First-principles data

CuC4N10H10Cl2 (No. 2) was studied in r²SCAN+rVV10, where its C45 equals 0.5 GPa, its C46 equals 2.7 GPa and its C56 equals -2.0 GPa.